Computed values

TaSe [R-3m] by r2SCAN+D4 => volume of the unit cell (hexagonal axes) 255.7 Å³, number of atoms in the cell 12